{"formula": "Bi3GaS6", "sg": "Cmc21", "case": "Bi vacancy, site 8b at 0.19 0.4 0.07, in the growth that favours it most", "xc": "r2SCAN+rVV10 with HSE06 band edges", "remark": "further charges may be stable", "E_f(q = -3, EF = E_VBM) [eV]": 4.39}
{"formula": "NiCoO₂", "sg": "No. 166", "xc": "HSE06", "remark": "doubtful: a missing or small moment may come from starting with too little spin, or none", "lowest optical phonon frequency at Γ (imaginary shown as negative) [cm⁻¹]": 203.1}
{"formula": "Y3Si5 on InGaAs2(001)", "xc": "r2SCAN with HSE06 band edges", "remark": "this method failed a lab check: a barrier's change between two contacts on one III–V crystal; this method failed a lab check: a barrier's change between two nitrides or other such compounds on Si or Ge", "Schottky barrier Φn [eV]": -0.36, "Schottky barrier Φp [eV]": 0.88}
{"formula": "C12H7Br3O", "sg": "P-1", "xc": "r2SCAN+rVV10", "elastic stiffness C24 [GPa]": 2.0, "elastic stiffness C25 [GPa]": -1.8, "elastic stiffness C26 [GPa]": 0.0, "elastic stiffness C34 [GPa]": -0.2, "elastic stiffness C35 [GPa]": 0.5, "elastic stiffness C36 [GPa]": -3.5}
{"formula": "Rb₂WO₄", "sg": "No. 12", "xc": "HSE06", "computed Eg^dir [eV]": 6.31, "computed E_gap with SO coupling [eV]": 6.17, "computed minimum direct band gap with spin-orbit coupling [eV]": 6.31}
{"formula": "Ba₅Si", "sg": "No. 12", "xc": "r2SCAN", "enthalpy of formation [eV per atom]": -0.2}
{"formula": "MgHfIr₂", "sg": "No. 123", "xc": "r2SCAN", "density of electronic states at εF [per eV per atom]": 0.11}
{"formula": "CaYRh₆B₄", "sg": "No. 47", "xc": "r2SCAN", "plasma energy ħω_p [eV]": 3.66, "rms Fermi velocity ⟨v_F²⟩^(1/2) [×10⁵ m/s]": 4.24, "λ × ρ0 [×10⁻¹⁶ Ω m²]": 17.6, "minimum plasma energy ħω_p [eV]": 3.01, "maximum Drude plasma frequency [eV]": 4.46, "ρ0λ along the best axis [×10⁻¹⁶ Ω m²]": 12.2}
{"formula": "Cs₂PtC₂", "sg": "No. 164", "case": "calculated at 300 K", "xc": "r2SCAN", "κL [W/(m K)]": 5.9, "isotopically pure lattice thermal conductivity [W/(m K)]": 5.9, "κL at 100 nm grain size [W/(m K)]": 4.9, "thermal diffusivity due to phonons [mm²/s]": 5.0, "CV/V [MJ/(m³ K)]": 1.18, "anharmonic linewidth/frequency (heat-capacity-weighted, %)": 2.7}
{"formula": "GaSF", "sg": "Pnnm", "case": "sheet, 3 layers", "xc": "HSE06+D3", "mean nearest-neighbour (NN) spacing [Å]": 1.940, "thickness between the outermost atoms [Å]": 15.99, "average spacing between adjacent layers [Å]": 5.844}
{"formula": "HgCdF5", "sg": "C2/c", "xc": "r2SCAN", "magnitude of the Hg spin magnetic moment with spin-orbit coupling [μ_B]": 0.28}
{"formula": "Mn3Rh", "sg": "P-4m2", "case": "+1.8% shear strain between [001] and [110]", "xc": "MACE-MPA-0 (machine-learned potential)", "energy difference ΔE with respect to the unstrained lattice [meV atom⁻¹]": 1.685, "stress in shear [GPa]": 2.341}